Simulation summary

compound & symmetry & system & method & result \\
\hline
Ge2Mg6Si & Immm, orthorhombic & - & DFT-HSE06 & calculated band gap 0.51 eV \\
CGeSn4 & Cm, monoclinic & - & PET-OMAD-S (machine-learned potential) & bulk modulus 61 GPa \\
YSc2O4 & Cmcm & - & phonons alone in r2SCAN, at 300 K & mean free path of electrons at 300 K in r2SCAN 5.7 nm \\
ordered SnSe1.5S0.5 & P-1, triclinic & hole-type charge carriers & HSE06+SOC & Seebeck coefficient at 900 K (doping 1e+18 per cm³) 409 μV/K; Seebeck coefficient at 900 K (doping 1e+19 per cm³) 578 μV/K; Seebeck coefficient at 900 K (doping 1e+20 per cm³) 385 μV/K; Seebeck coefficient at 900 K (doping 1e+21 per cm³) 190 μV/K \\
Br12RuY7 & R-3, rhombohedral & - & r2SCAN+rVV10 & electrons per atom (filled shells, Y 4d) 1.8; band centre from the Fermi level (filled shells, Y 4d) -3.39 eV; electrons per atom (filled shells, Ru 4d) 7.3; band centre from the Fermi level (filled shells, Ru 4d) -2.50 eV; electrons per atom (filled shells, Br 4p) 5.4; band centre from the Fermi level (filled shells, Br 4p) -5.51 eV \\
Sr3Pt2Ga3 & Cmcm & - & DFT-r2SCAN & permittivity at 633 nm (ε1) -3.5; permittivity at 633 nm (ε2) 11 \\
PuRb2ScSe4 & P2/m, monoclinic & - & r2SCAN+rVV10 shifted to the HSE06 gap & calculated onset above band gap 0.23 eV; onset of direct absorption at 10 per μm 2.72 eV; direct absorption at 589 nm 2.4 per μm; efficiency of an ideal solar cell 0.5 μm thick by direct absorption 21.9 % \\
Ag35Se & P-6m2, hexagonal & (20-21) face & DFT-r2SCAN & surface energy 0.91 J/m2 \\
CSeZr2 & R3m, rhombohedral & - & DFT-r2SCAN & states at the Fermi level per eV per atom of its element (Zr 4d) 0.19; states at the Fermi level per eV per atom of its element (C 2p) 0.024; states at the Fermi level per eV per atom of its element (Se 4p) 0.016 \\
beta-InSe & P63/mmc & +2% uniaxial strain along [0001], other dimensions held & PET-MAD-S 1.6+D3(BJ) (machine-learned potential) & lowest optical phonon at the zone centre (negative if imaginary) 15.44 cm⁻¹ \\
MgPd5Zn2 & I4/mmm, tetragonal & - & DFT-r2SCAN & elastic constant (C11) 220 GPa; elastic constant (C12) 93.4 GPa; elastic constant (C13) 136 GPa; elastic constant (C33) 173 GPa; elastic constant (C44) 85.9 GPa; elastic constant (C66) 56.2 GPa \\
Ag2InAsTe4 & I-4 & - & r2SCAN+rVV10 & formation energy -0.07 eV/atom \\